| formula | symmetry | system | experimental value | theory | result |
|---|---|---|---|---|---|
| LaFeSi | P4/nmm | - | - | MN15-L | mean density of states in a window of roughly ±0.2 eV centred on EF 0.915 states/eV per atom |
| Mg2V4B9 | Cmcm | - | - | r2SCAN | bulk modulus B 229 GPa |
| BaPd6Ge4 | P-6m2 | - | - | r2SCAN | number of 5p electrons per barium atom in filled states 5.9; band center ε_5p − EF of occupied Ba states -13.36 eV; number of 4d electrons per palladium atom in filled states 9.3; band center ε_4d − EF of occupied Pd states -3.50 eV; number of 4s electrons per germanium atom in filled states 1.5; band center ε_4s − EF of occupied Ge states -8.97 eV |
| CaNi2Ge | P63/mmc | - | - | r2SCAN | bare Drude plasma energy 5.42 eV; unscreened plasma energy (minimum over polarisation directions) 2.63 eV; position of the lowest plasmon resonance 13.22 eV; quasi-static Q_LSPR (−ε1/ε2) at 633 nm 0.25; solar absorptance of an opaque sample 42 %; daylight transmittance of a 10 nm film 41 % |
| Fe3GaC | R-3m | - | - | r2SCAN | C-site Vzz -0.05 ×10²¹ V/m²; ηQ(C) 0.00 |
| Sc5Al3 | P4/mmm | - | - | PET-OMAD-S (machine-learned potential) | elastic stiffness coefficient c44 69.89 GPa; ν_VRH 0.265; polycrystalline longitudinal elastic wave velocity vl 5.928 km s⁻¹; aggregate shear-wave velocity VS 3.350 km s⁻¹; Debye temperature (elastic) 407.2 K |
| AgCo(SO4)2 | C2/m | - | - | r²SCAN+U | logarithmic derivative of the magnetic moment with respect to volume -0.07; modulus of hydrostatic compression 57.8 GPa |
| Sr3Pt7Si2 | R-3m | - | - | r2SCAN | reflectance at a wavelength of 450 nm 50 %; reflectance at a wavelength of 550 nm 54 %; reflectance at a wavelength of 633 nm 61 %; reflectance at a wavelength of 650 nm 64 % |
| Nb7B6C3 | Cmmm | - | - | r2SCAN | vibrational Helmholtz free energy at 50 K 80 meV/atom; vibrational Helmholtz free energy at 100 K 79 meV/atom; vibrational Helmholtz free energy at 200 K 73 meV/atom; vibrational Helmholtz free energy at 298 K 61 meV/atom; vibrational Helmholtz free energy at 600 K -10 meV/atom; vibrational Helmholtz free energy at 1000 K -158 meV/atom |
| beta-hafnium nitride bromide | - | at T = 600 K | - | r²SCAN+rVV10 | lattice contribution to the thermal conductivity 6.3 W/mK; isotopically pure lattice thermal conductivity 6.4 W/mK; lattice thermal conductivity at a grain size of 100 nm 4.9 W/mK; thermal diffusivity of the lattice 3.0 mm²/s; CV 2.13 MJ/(m³ K); specific-heat-weighted anharmonic phonon linewidth in percent of frequency 1.5 |
| La2Ni2Ag | P4/mbm | - | - | r2SCAN | La-site Vzz -2.59 ×10²¹ V/m²; ηQ(La) 0.28; magnitude of the La quadrupole coupling constant 12.9 MHz; highest zero-field quadrupole resonance frequency of the La nuclei 2.74 MHz; Ni-site Vzz 4.71 ×10²¹ V/m²; ηQ(Ni) 0.18 |
| galena (PbS) | Fm-3m | - | a = 5.936 Å (galena), density = 7.58 g/cm³ (galena, specific gravity) | r2SCAN | cell parameter a 5.975 Å; mass density 7.452 g cm⁻³; average nearest-neighbor distance ⟨dNN⟩ 2.987 Å; mean nearest-neighbour (NN) distance of lead for a coordination number of 6 2.987 Å |